First-principles data

DFT-r2SCAN run on AgCu4PtSn2 [Pmm2, orthorhombic], fixed AgCu4NiSn2 cell finished: mean nearest-neighbour distance = 2.661 angstrom, avg. NN distance at the Pt site (12 neighbors) = 2.743 angstrom
DFT-r2SCAN run on LaTh2Si6 [I41/amd] finished: atomic volume = 21 Å3/atom
r2SCAN+rVV10 run on 39.7SnO2-19.2In2O3-17.8Ga2O3-23.3SiO2 glass (mol%) (remark: a learned potential made the glass) finished: electronic dielectric constant = 3.66, ε_static = 11.8
r2SCAN+U run on Co2Te3O8 [C2/c, monoclinic], at 600 kelvin finished: ω at 50% κ_ph accumulation = 44 cm-1, ω at 90% κ_ph accumulation = 250 cm-1
DFT-r2SCAN run on Ga2Si2O7 [C2/m, monoclinic] finished: total (electronic + ionic) dielectric constant = 12
r2SCAN+rVV10 run on B2AsP [I-42d, tetragonal], (100) face finished: surface energy = 2.0 J m⁻²
r2SCAN+rVV10 run on Cs4Ca3InCl12 [Im-3m, cubic] finished: E_hull = 47 meV/atom, cohesive energy per atom = 3.83 eV/atom, mass per unit volume = 3.18 g/cm^3
DFT-r2SCAN run on Li2MgCdN2 [R3m, rhombohedral], fixed Li2MgZnN2 cell finished: electron effective mass = 0.23 m_e
DFT-r2SCAN run on SrMg3SnN4 [Cm, monoclinic] finished: elastic stiffness C46 = -3.3 GPa
r2SCAN+rVV10 run on ZrTeSe [C2/m, monoclinic] finished: principal component of the electric field gradient at the selenium site = 2.10 ×10²¹ V/m², (V_xx − V_yy)/V_zz at the Se site = 0.34
r2SCAN+U+rVV10 shifted to the HSE06 gap run on Rb2VBr4 [I4/mmm, tetragonal] finished: long-wavelength refractive index = 1.74, optical permittivity ε_opt = 3.02, refractive index at 589 nm = 1.77, zero-frequency electronic birefringence Δn(0) = 0.000, birefringence (λ = 589 nm) = 0.001, Abbe number = 35
r2SCAN+rVV10 run on RbKSnSeS2 [P-1] finished: average Rb Bader charge = 0.83 e, average K Bader charge = 0.83 e, average Sn Bader charge = 1.47 e, average Se Bader charge = -1.00 e, average S Bader charge = -1.06 e
DFT-r2SCAN run on V3Rh7 [C2/m, monoclinic] finished: imaginary part of the interband dielectric function at 3 eV = 25, imaginary part of the interband dielectric function at 5 eV = 6.6
DFT-r2SCAN run on Ni2B on 4H-SiC(000-1) finished: specific interface energy γ_i = 1.58 J m⁻²
r2SCAN+rVV10 run on Pd2AuTe4 [C2/m, monoclinic] finished: principal component of the electric field gradient at the palladium site = 1.07 ×10²¹ V/m², Pd NQCC (absolute value) = 17.1 MHz, highest nuclear quadrupole resonance frequency of palladium = 5.10 MHz
DFT-r2SCAN run on Ni2GeSi [P21/m, monoclinic] finished: n(Ni 3d) per atom summed over filled states = 8.9, E_F-referenced center of mass of the occupied Ni 3d partial DOS = -2.82 eV, n(Ge 4s) per atom summed over filled states = 1.5, E_F-referenced center of mass of the occupied Ge 4s partial DOS = -9.27 eV, n(Ge 4p) per atom summed over filled states = 2.9, E_F-referenced center of mass of the occupied Ge 4p partial DOS = -4.39 eV